We ran r2SCAN+rVV10 on I-42d AgGaSe2(110) on I-42d AgAlSe2(110), fit 2 (remark: not checked against measurements) and found that its VBO (AgGaSe2 relative to AgAlSe2) is 0.28 eV and its CBO (AgGaSe2 relative to AgAlSe2) is -0.68 eV.
We ran HSE06 hybrid DFT on P-4m2 InGaAs2(112) [zincblende (110)] on P-4m2 InGaP2(100) [zincblende (110)], fit 3 (remark: not checked against measurements) and found that its VBO (InGaAs2 relative to InGaP2) is 0.49 eV and its CBO (InGaAs2 relative to InGaP2) is -0.71 eV.
We ran r2SCAN+rVV10 with HSE06 band edges on Fddd Sc2Se3(001) on I-42d CuGaS2(110) and found that its VBO (Sc2Se3 relative to CuGaS2) is 0.206 eV and its CBO (Sc2Se3 relative to CuGaS2) is -0.729 eV.
When a film of P-4m2 AlGaAs2(112) [zincblende (110)] on P-4m2 CdZnTe2(100) [zincblende (110)] is calculated with r2SCAN+rVV10 with HSE06 band edges, the VBO (AlGaAs2 relative to CdZnTe2) is 0.12 eV and the CBO (AlGaAs2 relative to CdZnTe2) is 0.34 eV.
We ran r2SCAN+rVV10 with HSE06 band edges on a film of P-3m1 SnS2(0001) on P42/nmc HfO2(101) and found that its VBO (SnS2 relative to HfO2) is 0.39 eV and its CBO (SnS2 relative to HfO2) is -3.63 eV.
When a film of P42/nmc ZrO2(100) on F-43m ScAuSn(110) is calculated with r2SCAN+rVV10 with HSE06 band edges, the VBO (ZrO2 relative to ScAuSn) is -4.91 eV and the CBO (ZrO2 relative to ScAuSn) is 0.623 eV.
We ran r2SCAN+rVV10 with HSE06 band edges on a film of R-3c Al2O3(0001) on P-1 In4Sn3O12(001) and found that its VBO (Al2O3 relative to In4Sn3O12) is 1.63 eV and its CBO (Al2O3 relative to In4Sn3O12) is 7.05 eV.
We ran r2SCAN+rVV10 with HSE06 band edges on a film of I-42m Cu2ZnGeSe4(001) on F-43m BN(100) and found that its VBO (Cu2ZnGeSe4 relative to BN) is 0.96 eV and its CBO (Cu2ZnGeSe4 relative to BN) is -4.03 eV.
When a film of P-4m2 AlInAs2(100) [zincblende (110)] on R-3m Ba3As2O8(0001) is calculated with r2SCAN+rVV10 with HSE06 band edges, the VBO (AlInAs2 relative to Ba3As2O8) is 0.997 eV and the CBO (AlInAs2 relative to Ba3As2O8) is -3.87 eV.
When P4/nmm LaOCl(001) on P4/nmm LaOBr(001) is calculated with r2SCAN+rVV10 with HSE06 band edges, the VBO (LaOCl relative to LaOBr) is -0.440 eV and the CBO (LaOCl relative to LaOBr) is 0.138 eV.
We ran r2SCAN+rVV10 with HSE06 band edges on Fm-3m KCl(100) on I4/mmm CaO2(001) and found that its VBO (KCl relative to CaO2) is -0.89 eV.
When a film of R-3c Al6Ge5(10-11) on P2/c YTaO4(001) is calculated with r2SCAN+rVV10 with HSE06 band edges, the VBO (Al6Ge5 relative to YTaO4) is 4.97 eV and the CBO (Al6Ge5 relative to YTaO4) is 0.15 eV.
We ran r2SCAN+rVV10 with HSE06 band edges on a film of Pm-3m Ca3BiN(100) on C2/m Y2Si2O7(010) and found that its VBO (Ca3BiN relative to Y2Si2O7) is 4.36 eV and its CBO (Ca3BiN relative to Y2Si2O7) is -1.55 eV.
We ran r2SCAN+rVV10 with HSE06 band edges on a film of Pnnm RuSb2(110) on P-4m2 InGaP2(112) [zincblende (110)] and found that its VBO (RuSb2 relative to InGaP2) is 0.137 eV and its CBO (RuSb2 relative to InGaP2) is -1.12 eV.
We ran r2SCAN+rVV10 with HSE06 band edges on a film of Cmc21 Ag5SbS4(110) on C2/m ZnV2O6(10-1) and found that its VBO (Ag5SbS4 relative to ZnV2O6) is 1.96 eV and its CBO (Ag5SbS4 relative to ZnV2O6) is -0.15 eV.
We ran r2SCAN+rVV10 with HSE06 band edges on a film of Fm-3m LiCl(100) on P42/mnm NiF2(100) and found that its VBO (LiCl relative to NiF2) is 0.769 eV and its CBO (LiCl relative to NiF2) is 2.67 eV.
We ran r2SCAN+rVV10 with HSE06 band edges on P-3m1 TiS2(0001) on Fm-3m MgO(100) and found that its VBO (TiS2 relative to MgO) is 0.621 eV and its CBO (TiS2 relative to MgO) is -5.46 eV.
When a film of Cmcm BaPdS2(110) on C2/m Ga2O3(100) is calculated with r2SCAN+rVV10 with HSE06 band edges, the VBO (BaPdS2 relative to Ga2O3) is 3.36 eV and the CBO (BaPdS2 relative to Ga2O3) is 0.393 eV.
When a film of I-42m Ag2BaGeS4(001) on Fm-3m Tl2PtCl6(100) is calculated with r2SCAN+rVV10 with HSE06 band edges, the VBO (Ag2BaGeS4 relative to Tl2PtCl6) is 1.81 eV and the CBO (Ag2BaGeS4 relative to Tl2PtCl6) is 0.880 eV.
When a film of P42/mnm ZnF2(100) on R-3c TeO3(10-11) is calculated with r2SCAN+rVV10 with HSE06 band edges, the VBO (ZnF2 relative to TeO3) is -1.40 eV and the CBO (ZnF2 relative to TeO3) is 1.61 eV.
When a film of R-3m CdCN2(01-12) on P4/nmm BiOCl(001) is calculated with r2SCAN+rVV10 with HSE06 band edges, the VBO (CdCN2 relative to BiOCl) is 3.12 eV.
When a film of Fm-3m LiCl(100) on P63/mmc MoTe2(0001) is calculated with r2SCAN+rVV10 with HSE06 band edges, the VBO (LiCl relative to MoTe2) is -2.64 eV and the CBO (LiCl relative to MoTe2) is 4.04 eV.
We ran r2SCAN+rVV10 with HSE06 band edges on Fm-3m NaBr(100) on I-42m Ag2ZnSnS4(110) and found that its VBO (NaBr relative to Ag2ZnSnS4) is -1.37 eV and its CBO (NaBr relative to Ag2ZnSnS4) is 2.64 eV.
When R-3m GeSb2Te4(0001) on Pm-3m LaAlO3(110) is calculated with r2SCAN+rVV10 with HSE06 band edges, the VBO (GeSb2Te4 relative to LaAlO3) is 2.57 eV.
We ran r2SCAN+rVV10 with HSE06 band edges on a film of Cmc21 Si2N2O(010) on P-3m1 SrMg2Bi2(10-11) and found that its VBO (Si2N2O relative to SrMg2Bi2) is -3.39 eV and its CBO (Si2N2O relative to SrMg2Bi2) is 2.70 eV.
When a film of Fdd2 PdF4(110) on Pmn21 AgCd2GaS4(110) is calculated with r2SCAN+rVV10 with HSE06 band edges, the VBO (PdF4 relative to AgCd2GaS4) is -0.82 eV and the CBO (PdF4 relative to AgCd2GaS4) is -0.09 eV.
When a film of R-3m Tl2O(0001) on P42/mnm MgF2(100) is calculated with r2SCAN+rVV10 with HSE06 band edges, the VBO (Tl2O relative to MgF2) is 6.25 eV and the CBO (Tl2O relative to MgF2) is -2.42 eV.
We ran r2SCAN+rVV10 with HSE06 band edges on R-3m MgCN2(01-12) on C2/m HgCdO2(100) and found that its VBO (MgCN2 relative to HgCdO2) is 0.44 eV and its CBO (MgCN2 relative to HgCdO2) is 3.61 eV.
When a film of Pa-3 PtP2(100) on F-43m SiGe(110) is calculated with r2SCAN+rVV10 with HSE06 band edges, the VBO (PtP2 relative to SiGe) is -0.58 eV and the CBO (PtP2 relative to SiGe) is 0.17 eV.
We ran r2SCAN+rVV10 with HSE06 band edges on a film of C2/c PrNbO4(110) on Pn-3m Ag2O(100) (remark: 4f levels left out) and found that its VBO (PrNbO4 relative to Ag2O) is -1.57 eV and its CBO (PrNbO4 relative to Ag2O) is 2.64 eV.
We ran r2SCAN+rVV10 with HSE06 band edges on a film of C2/c Ta2O5(100) on I-42d CaGeN2(100) and found that its VBO (Ta2O5 relative to CaGeN2) is -1.61 eV and its CBO (Ta2O5 relative to CaGeN2) is -0.94 eV.
When Cmcm CaPtO3(010) on P-421m AgYTe2(100) is calculated with r2SCAN+rVV10 with HSE06 band edges, the VBO (CaPtO3 relative to AgYTe2) is -1.49 eV and the CBO (CaPtO3 relative to AgYTe2) is 0.18 eV.